Calculations on Mn3Fe2Nb(PO4)6 in P1 with r²SCAN+U yield a magnetic moment of 0.00 μB/formula unit.
Calculations on LiMg6Ga2AlTe9 in Cm with r²SCAN+rVV10 yield a total spin moment per formula unit of 0.00 μB.